Computed values

1. MnAl(001) [P4/mmm] grown on AcOBr(001) [P4/nmm]: r2SCAN+rVV10 shortest interatomic distance across the interface 2.85 Å
2. (321)-oriented Y4As3 surface (I-43d, cubic): r2SCAN+D4 surface energy 1.20 J m-2
3. Ru2NiSi (P4/mmm, tetragonal): r2SCAN Ru 4d electron count per atom (filled states) 7.5, DOS-weighted average of E − E_F over occupied Ru 4d states -3.10 eV, Ni 3d electron count per atom (filled states) 8.7, DOS-weighted average of E − E_F over occupied Ni 3d states -2.16 eV, Si 3p electron count per atom (filled states) 2.7, DOS-weighted average of E − E_F over occupied Si 3p states -4.96 eV
4. YCo2B2C (I4/mmm, tetragonal), start: r²SCAN: G0W0@r2SCAN excited-electron lifetime at 2 eV from one-shot GW 6.1 fs, electron inelastic mean free path λ at 2 eV in the G0W0 approximation 3.0 nm, G0W0 hole lifetime at 2 eV 1.8 fs, hole λ_inel (2 eV, G₀W₀) 0.38 nm, electron inelastic mean free path λ at 5 eV in the G0W0 approximation 1.4 nm
5. CsLiNpO3 (Cmcm, orthorhombic): r2SCAN calculated minimum direct band gap 1.19 eV, calculated E_g (with SOC) 0.99 eV
6. Pb2Zn2S3Te (R3m, rhombohedral), at the lattice parameters of Pb2Cd2S3Te: r2SCAN calculated minimum direct band gap 1.174 eV
7. LiNbO3-type ZnGeO3 (R3c): r2SCAN largest component of the Pockels tensor 0.54 pm/V, maximum electro-optic figure of merit n³r 4.68 pm/V, max. EO figure of merit n³r/ε_r (ε_r parallel to the field) 0.25 pm/V
8. Sc4RuPd2In (R-3m, rhombohedral): r2SCAN V_zz(Ru) 4.21 ×10²¹ V/m², η_Q(Ru) 0.00, magnitude of e²qQ/h at the Ru site 46.9 MHz, frequency of the uppermost Ru NQR line 14.1 MHz, V_zz(Pd) -1.31 ×10²¹ V/m², η_Q(Pd) 0.00